SevenNet-0 (machine-learned potential) run on BiSc2SbSe2Te4 (space group Pm) finished: conventional cell volume = 335.6 Å³, number of atoms in the cell = 10
DFT (r2SCAN) run on K2Li4Au3 (space group #139) finished: conventional cell volume = 436.5 Å³, number of atoms in the cell = 18
DFT (r2SCAN) run on MgVSiO4 (space group Imma) finished: conventional cell volume = 270.2 Å³, number of formula units Z = 4, volume per atom = 9.650 Å³
r2SCAN+rVV10 run on BiCrS3 (space group P21/m) finished: conventional cell volume = 219.1 Å³, number of atoms in the cell = 10
r2SCAN+rVV10 run on LaBi15W8O48 (space group #1) finished: conventional cell volume = 965.5 Å³, number of formula units Z = 1
MACE-MPA-0 (machine-learned potential) run on Sc2ZnO4 (space group R3m) finished: conventional cell volume (hexagonal axes, 21 atoms) = 264.7 Å³
vdW-DF2 run on rhodium silicide (space group #14) finished: conventional cell volume (8 atoms) = 119.3 Å³, volume per atom = 14.91 Å³
DFT-PBEsol run on Mn6NiAl (space group Pm-3) finished: conventional cell volume = 85.71 Å³, number of atoms in the cell = 8
DFT-PBEsol run on GeSn2N4 (space group #11) finished: conventional cell volume = 212.1 Å³, number of atoms in the cell = 14, volume per atom = 15.15 Å³
DFT (r2SCAN) run on cesium hexafluoroosmate(V) (space group #216) finished: conventional cell volume (Z = 4) = 764.8 Å³
DFT (r2SCAN) run on BaZn2P2 (space group Pnma) finished: conventional cell volume = 423.6 Å³, number of formula units Z = 4
DFT (r2SCAN) run on FePd5 (space group #65) finished: conventional cell volume (12 atoms) = 174.8 Å³
DFT (r2SCAN) run on Na3Yb2(BO3)3 (space group Amm2) finished: conventional cell volume = 366.5 Å³, number of formula units Z = 2
DFT (r2SCAN) run on PaPtSn (space group #216) finished: conventional cell volume = 298.0 Å³, number of atoms in the cell = 12
DFT-PBEsol run on TaTiW2 (space group F-43m) finished: conventional cell volume = 256.9 Å³, number of formula units Z = 4
PET-OMat-S+D3(BJ) (machine-learned potential) run on HgFeAl4Se8 (space group F-43m) finished: conventional cell volume = 1221 Å³, number of atoms in the cell = 56
r2SCAN+rVV10 run on Ba2AgSe3 (space group #63) finished: conventional cell volume = 741.8 Å³, number of atoms in the cell = 24
r2SCAN+rVV10 run on (C5H9N2)(HF2) (space group #11) finished: conventional cell volume (38 atoms) = 315.4 Å³, volume per atom = 8.300 Å³
DFT (r2SCAN) run on In2BP3O12 (space group #176) finished: conventional cell volume = 454.7 Å³, number of atoms in the cell = 36
hybrid DFT (HSE06) run on Sc4N2Te3 (space group #62) finished: conventional cell volume (Z = 4) = 810.5 Å³
r2SCAN+U run on CrTiMoO6 (space group #102) finished: conventional cell volume = 189.5 Å³, number of atoms in the cell = 18
DFT-PBE run on MoIrSi (space group #216) finished: conventional cell volume = 200.8 Å³, number of formula units Z = 4
DFT (r2SCAN) run on La4Tl3 (space group #148) finished: conventional cell volume (hexagonal axes, Z = 6) = 1344 Å³, volume per atom = 31.99 Å³
DFT (r2SCAN) run on BaYAu (space group #129) finished: conventional cell volume = 203.0 Å³, number of atoms in the cell = 6